Simulation summary

[r²SCAN+rVV10] Th2COTe (No. 119): magnetic moment per formula unit = 0.00 μB
[r2SCAN] Zn4GaAl3 (No. 166): magnetic moment per formula unit = 0.00 μB